DFT results

At the r2SCAN meta-GGA level, Ca2BN2F (R-3m, rhombohedral) shows a total magnetic moment of 0.00 μB/formula unit. At the r2SCAN meta-GGA level, NbUN2 (R-3m, rhombohedral) shows a total magnetic moment of 2.0 μB/formula unit. At the revTPSS level, LaCoGe3 (I4mm) shows a total magnetic moment of 0.00 μB/formula unit. According to r²SCAN+rVV10, GaFeTl2Se4 (P-4m2, tetragonal) has a total magnetic moment of 0.00 μB/formula unit.